| compound | method | remark | result |
|---|---|---|---|
| LiI(110)/InGaAs2(100) [zincblende (110)] junction | r²SCAN+rVV10 | - | work of separation W_sep 0.630 J/m²; minimum interfacial distance 2.93 Å; interface dipole barrier -0.280 eV |
| Fm-3m YH2(111) on Fm-3m TiC(100) | r²SCAN+rVV10 | - | work of separation W_sep 2.04 J/m²; minimum interfacial distance 1.97 Å; work function difference (film minus the substrate) -1.64 eV |
| NaCl(100)/ErNiSb(100) junction | r²SCAN+rVV10 | - | work of separation W_sep 0.454 J/m²; minimum interfacial distance 2.36 Å; interface dipole barrier -1.43 eV |
| Pm-3m KZnF3(100) on Pm-3m RbHgF3(100) | r²SCAN+rVV10 | - | work of separation W_sep 0.820 J/m²; minimum interfacial distance 2.00 Å; interface dipole barrier 0.802 eV |
| P63mc Ru7B3(0001) on P-3m1 AgScSe2(0001), fit 3 | r²SCAN+rVV10 | this method failed a lab check: work of separation | work of separation W_sep 2.32 J/m² |
| P-3m1 SiTe2(01-11) on I4/mmm BaO2(001) | r²SCAN+rVV10 | this method failed a lab check: work of separation | work of separation W_sep 0.33 J/m² |
| Ag3Sn(100)/RhSi(111) junction, fit 2 | r²SCAN+rVV10 | - | work of separation W_sep 2.31 J/m²; minimum interfacial distance 2.47 Å; work function difference (film minus the substrate) -0.496 eV |
| TaAs2(100)/Sr2NI(0001) junction | r²SCAN+rVV10 | this method failed a lab check: work of separation | work of separation W_sep 0.30 J/m² |
| NbRu(101)/InTe(100) junction | r²SCAN+rVV10 | - | work of separation W_sep 2.41 J/m²; minimum interfacial distance 2.64 Å; work function difference (film minus the substrate) 0.06 eV |
| Al(110)/SnSe(100) (Pnma) junction | r²SCAN+rVV10 | this method failed a lab check: work of separation | work of separation W_sep 0.686 J/m² |
| RhSi(111)/hexagonal C(0001) junction | r²SCAN+rVV10 | - | work of separation W_sep 0.78 J/m²; minimum interfacial distance 2.37 Å; work function difference (film minus the substrate) 0.70 eV |
| Fd-3m MgSc2S4(110) on F-43m GaSb(110) | r²SCAN+rVV10 | - | work of separation W_sep 0.678 J/m²; minimum interfacial distance 2.33 Å; interface dipole barrier -0.790 eV |
| Pd(100)/NiAl(110) junction | r²SCAN+rVV10 | - | work of separation W_sep 4.17 J/m²; minimum interfacial distance 2.52 Å; work function difference (film minus the substrate) 0.27 eV |
| PbSe(110)/K2Pt(110) junction | r²SCAN+rVV10 | - | work of separation W_sep 0.923 J/m²; minimum interfacial distance 2.72 Å; interface dipole barrier 2.30 eV |
| TiC(100)/Tl(0001) junction | r²SCAN+rVV10 | - | work of separation W_sep 1.19 J/m²; minimum interfacial distance 2.53 Å; work function difference (film minus the substrate) 0.95 eV |
| W(110)/Sr-terminated SrHfO3(101) | r²SCAN+rVV10 | this method failed a lab check: a work of adhesion's change between two substrates | work of separation W_sep 1.19 J/m²; Wad (capped at 2γ_metal) 1.19 J/m²; θc 134 ° |
| Pd3B(010)/Bi2Te2Se(0001) junction | r²SCAN+rVV10 | this method failed a lab check: work of separation | work of separation W_sep 1.36 J/m² |
| SrMg2As2(0001)/TiO2(100) (P42/mnm) junction | r²SCAN+rVV10 | - | work of separation W_sep 0.718 J/m²; minimum interfacial distance 2.04 Å; interface dipole barrier -1.26 eV |
| NaCl(100)/CuGaS2(110) junction, fit 2 | r²SCAN+rVV10 | - | work of separation W_sep 0.318 J/m²; minimum interfacial distance 2.44 Å; interface dipole barrier -1.35 eV |
| CuS2(110)/BaAgP(11-20) junction | r²SCAN+rVV10 | this method failed a lab check: work of separation | work of separation W_sep 1.36 J/m² |
| W(110) on TaN-ended TaN(0001) (ε-TaN structure) | r²SCAN+rVV10 | - | work of separation W_sep 4.01 J/m²; Wad (capped at 2γ_metal) 4.01 J/m²; θc 89 °; interface distance d_int 1.89 Å |
| TiN(100)/TbN(100) junction | r²SCAN+rVV10 | this method failed a lab check: work of separation | work of separation W_sep 1.17 J/m² |
| CrN(100)/Te(10-10) junction | r²SCAN+rVV10 | - | work of separation W_sep 0.695 J/m²; minimum interfacial distance 2.52 Å; interface dipole barrier -0.254 eV |
| YTaO4(001)/LuPO4(110) junction | r²SCAN+rVV10 | - | work of separation W_sep 1.20 J/m²; minimum interfacial distance 2.17 Å; interface dipole barrier 0.185 eV |
| Ti2C(100)/Rh(100) junction | r²SCAN+rVV10 | - | work of separation W_sep 4.86 J/m²; minimum interfacial distance 2.03 Å; work function difference (film minus the substrate) -1.23 eV |
| RbI(100)/InP(100) junction, fit 2 | r²SCAN+rVV10 | - | work of separation W_sep 0.298 J/m²; minimum interfacial distance 3.11 Å; interface dipole barrier -1.13 eV |
| YScO3(001)/KNbO3(010) junction | r²SCAN+rVV10 | - | work of separation W_sep 2.59 J/m²; minimum interfacial distance 2.05 Å; interface dipole barrier -0.34 eV |
| Cmcm VB(010) on Pmmm KAuO2(010) | r²SCAN+rVV10 | this method failed a lab check: work of separation | work of separation W_sep 4.73 J/m² |
| Im-3m Fe(110) on Fm-3m Au(110) | r²SCAN+rVV10 | - | work of separation W_sep 3.54 J/m²; minimum interfacial distance 2.58 Å; work function difference (film minus the substrate) -0.185 eV |
| rock-salt NbN(100)/HfN(100) junction | r²SCAN+rVV10 | - | work of separation W_sep 3.94 J/m²; minimum interfacial distance 2.14 Å; work function difference (film minus the substrate) 1.01 eV |
| NiSi(111)/Pd20Te7(10-11) junction | r²SCAN+rVV10 | - | work of separation W_sep 3.18 J/m²; minimum interfacial distance 2.30 Å; work function difference (film minus the substrate) -0.11 eV |
| CaP(10-10)/CdTe(110) junction | r²SCAN+rVV10 | - | work of separation W_sep 0.91 J/m²; minimum interfacial distance 2.56 Å; interface dipole barrier -1.23 eV |